Hf₂Ni₂Pb (Cmmm) was studied in DFT-r2SCAN, where its crystallographic density Dx equals 12.70 g/cm3, its energy relative to the most stable decomposition products equals 32 meV/atom, its atomisation energy per atom equals 5.38 eV per atom and its Fermi-level density of states equals 0.52 per eV per atom. Within r2SCAN+rVV10, K2YbI2Br2 (Pbam) (no spin) is found to have a crystallographic density Dx of 4.13 g/cm3 and an atomisation energy per atom of 3.29 eV per atom.